Formula  Symmetry  Functional  Remark  Result
Sn3GeSi6  R3m, No. 160  r2SCAN+D3(BJ)-ATM  -  cell volume (hexagonal axes) 729.7 Å³; number of formula units Z 3
CaSrZr2O6  P4/mmm  rigid-ion Morse (force field)  -  cell volume V (10 atoms) 142.1 Å³
KAg3Cl5F  Amm2  GGA-PBEsol  -  conventional cell volume (20 atoms) 468.9 Å³
MgAg  R-3m, No. 166  EAM (force field)  doubtful: it relaxed to a cell whose proportions differ from the given one's by over 8%  unit cell volume (hexagonal axes, 6 atoms) 116.8 Å³
In3Ga2AlP2As4  P1, No. 1  GGA-PBEsol  -  unit cell volume 291.9 Å³; number of atoms in the cell 12; volume per atom 24.33 Å³
BaMnF4  Cmc21  SCAN  -  conventional cell volume 375.8 Å³; number of formula units Z 4
NiIn4  Pm-3m  GGA-PBEsol  -  unit cell volume 119.2 Å³; number of atoms in the cell 5
Ba5As3  P63/mcm  r²SCAN  -  cell volume (Z = 2) 604.2 Å³
TaPt3Se8  P2/m, No. 10  DFT-LDA  -  volume of the unit cell (Z = 1) 249.2 Å³; volume per atom 20.77 Å³
Cs5Pb3F15  R3m, No. 160  r²SCAN  -  volume of the conventional unit cell (hexagonal axes, 69 atoms) 1432 Å³
Rh2CoAl  Fm-3m, No. 225  r²SCAN  -  unit cell volume 207.8 Å³; number of formula units Z 4
NbPdGa  P-6m2  r²SCAN  -  unit cell volume (Z = 1) 47.18 Å³